Calculated properties

r2SCAN+rVV10 run on TeSe (space group I4/m) finished: real part of the dielectric constant at a wavelength of 633 nm = -4.8, ε″(633 nm) = 10